Computed values

Compound	Symmetry	Case	Functional	Remark	Lowest zone-center optical phonon frequency (negative if imaginary) [cm⁻¹]
In2AlGaAs2Sb2	#6	in the In2AlGaP2Sb2 lattice	DFT-PBEsol	-	33.47
IrCu2Ga	P4/mmm	-	DFT-HSE06	doubtful: differences from other cells or methods may come from unequal k-meshes, smearings or other settings	139.8
GeSeS	#10	in the SiSeS lattice	rVV10	-	78.64
TaTiRu3	Cmcm	-	DFT-r2SCAN	-	76.89
Zn5STe4	#160	[11-20]–[0001] shear strain: +1.12%	DFT-HSE06	-	31.80
Zn2BiSbO6	#148	-	DFT-r2SCAN	doubtful: two programs disagree under PBEsol	-35.23
GaAl3AsSb3	#160	-	PET-OMAD-S (machine-learned potential)	-	38.44
B2 PdIn	-	biaxial ε_∥ = +2%, (111) plane	DFT-HSE06	-	117.9
AgBi3O6	#10	-	DFT-r2SCAN	-	31.34
Mg4Sn3GeSb8	P1	-	DFT-PBEsol	-	28.28
Ru2PtAl3	#65	-	DFT-HSE06	-	112.9
Na3ClI2	#44	-	DFT-PBEsol	-	25.20
TiPtPd	P4/nmm	-	DFT-r2SCAN	-	73.98
Hf2PdSi2	Immm	at 4.5 GPa	HSEsol	-	128.1
Fr2K2OI2	#139	-	DFT-PBEsol	-	26.95
Ni5GeSn	#123	-	PET-OMat-S (machine-learned potential)	-	109.5